Calculated properties

formula & system & functional & remark & result \\
\hline
amorphous Al2SiO5 & Ge on Al's site & HSE06 & this method missed its lab check; a learned potential made the glass; HSE06 spreads holes too much in silica; only 3 of 6 sites gave a value & standard deviation of the vertical +1 → 0 trap level above the valence band edge, taken over sites 0.16 eV \\
a-Si$_{3}$N$_{4}$ & Yb replacing Si (Yb$_{Si}$) & HSE06 & this method missed its lab check in oxides; a learned potential made the glass & standard deviation of the vertical 0 → -1 trap level above the valence band edge, taken over sites 0.72 eV; standard deviation of the vertical -2 → -1 trap level above the valence band edge, taken over sites 0.56 eV \\
amorphous Hf2Si2O5N2 & H on O's site & HSE06 & this method missed its lab check in oxides; a learned potential made the glass; only 2 of 6 sites gave a value & standard deviation of the vertical 0 → -1 trap level above the valence band edge, taken over sites 0.17 eV \\
a-SiO$_{2}$ & H interstitial defect (H$_{i}$) & HSE06 & this method missed its lab check; a learned potential made the glass; HSE06 spreads holes too much in silica & standard deviation of the vertical -1 → 0 trap level above the valence band edge, taken over sites 0.16 eV \\
a-GeO$_{2}$ & F replacing O (F$_{O}$) & HSE06 & this method missed its lab check; a learned potential made the glass; often inside a band & standard deviation of the vertical 0 → -1 trap level above the valence band edge, taken over sites 0.14 eV \\
a-InGaZnO$_{4}$ & Ag interstitial defect (Ag$_{i}$) & HSE06 & this method missed its lab check; a learned potential made the glass; often inside a band & standard deviation of the vertical +2 → +3 trap level above the valence band edge, taken over sites 0.30 eV; standard deviation of the vertical +1 → +2 trap level above the valence band edge, taken over sites 0.11 eV \\
a-Zr$_{2}$Al$_{2}$O$_{7}$ & Si replacing Al (Si$_{Al}$) & HSE06 & this method missed its lab check; a learned potential made the glass; only 3 of 6 sites gave a value & standard deviation of the vertical -1 → 0 trap level above the valence band edge, taken over sites 0.62 eV \\